First-principles data

Crystal & Space group & Method & Imaginary part of the film's refractive index at 365 nm & Film refractive index at 365 nm \\
\hline
InRe$_{5}$Y$_{3}$ & No. 194 & r2SCAN, with independent particles & 2.80 & 2.39 \\
Ni$_{9}$ZnO$_{10}$ & No. 2 & r2SCAN+U with the gap of HSE06, with independent particles & 0.00 & 2.38 \\
W$_{2}$IrRh$_{3}$O$_{12}$ & No. 35 & r2SCAN+U with the gap of HSE06, with independent particles & 1.94 & 2.60 \\
cubic AlN & No. 216 & r2SCAN with the gap of HSE06, with independent particles & 0.00 & 2.10 \\
HfGa4C4 & P-3m1 & r2SCAN, with independent particles & 0.88 & 3.45 \\
UGeTe$_{4}$ & No. 36 & r2SCAN with the gap of HSE06, with independent particles & 1.43 & 3.48 \\
Ba2FeO4 & P21/c & r2SCAN with the gap of HSE06, with independent particles & 0.13 & 2.27 \\
cubic Ti$_{2}$C & - & r2SCAN+rVV10, with independent particles & 1.87 & 2.94 \\
Ta$_{4}$GdO$_{12}$ & No. 6 & r2SCAN with the gap of HSE06, with independent particles & 0.13 & 2.07 \\
Sr3Bi2V3O14 & P-1 & r2SCAN, with independent particles & 0.08 & 2.42 \\